Simulation summary

[r2SCAN] Ti6Ni5Pd in #12: calculated Eg = 0.00 eV